Calculated properties

[DFT-r2SCAN] Rb2MnH5 (P4/mmm), at 300 K: isochoric heat capacity = 1.34 MJ/(m³ K), heat capacity weighted anharmonic linewidth percent of frequency = 4.5
[r2SCAN+U] BaV3O8 (P21/m), at 300 K: isochoric heat capacity = 2.28 MJ/(m³ K)
[r2SCAN+U] Fe(SO4)F (C2/c), at 600 K: isochoric heat capacity = 3.04 MJ/(m³ K)
[DFT-r2SCAN] O-form phosphorus(V) oxide, at 600 K: isochoric heat capacity = 2.70 MJ/(m³ K)
[DFT-r2SCAN] Th(AsO4)F (C2/m), at 300 K: isochoric heat capacity = 1.98 MJ/(m³ K)